With TASK, we obtain for Ag2CdGeS4 (Pmn21, #31) a computed band-gap energy of 1.87 eV. As measured, Ag2CdGeS4 (orthorhombic) has a band gap of 2.32 eV.
Calculations on Fe4Te3Se (P1) with HSE yield a computed direct band gap of 1.50 eV and a computed Eg (with SOC) of 1.49 eV.
With HSE, we obtain for Mg(H2PO4)2·2H2O (P21/c, #14) a high-frequency dielectric constant of 2.33, a real part of the refractive index of 1.53, a linear birefringence of 0.055, an optical reflectivity at photon energies below Eg of 0.044 and an electronic part of the polarisability (αel) of 13.5 Å³ per formula unit.
Calculations on NiAs-type CoSe (P63/mmc) with r²SCAN yield a r.m.s. amplitude of thermal vibration of Co along the c-axis at T = 298 K of 0.096 Å, a square root of the mean-square displacement (MSD) of Co along an axis normal to c at 298 K of 0.087 Å, a r.m.s. amplitude of thermal vibration of Se along the c-axis at T = 298 K of 0.097 Å and a square root of the mean-square displacement (MSD) of Se along an axis normal to c at 298 K of 0.082 Å.
Calculations on YHfPt2 (P4/mmm, #123) with LDA (VWN) yield a computed band-gap energy of 0.00 eV.
Calculations on FeTaMoO6 (P42nm, #102) with r²SCAN+U yield a r.m.s. amplitude of thermal vibration of O along the c-axis at T = 298 K of 0.074 Å and a square root of the mean-square displacement (MSD) of O along an axis normal to c at 298 K of 0.079 Å.
Calculations on tau-manganese aluminum (+1% strain along the [100] axis, no transverse cell relaxation) with HSE (remark: doubtful) yield a lowest zone-center optical phonon frequency (negative if imaginary) of 247.9 cm⁻¹.
With r²SCAN+rVV10, we obtain for NaTl2CdCl5 (Cmc21) an average Na Bader charge of 0.87 e, an average Tl Bader charge of 0.75 e, an average Cd Bader charge of 1.22 e and an average Cl Bader charge of -0.72 e.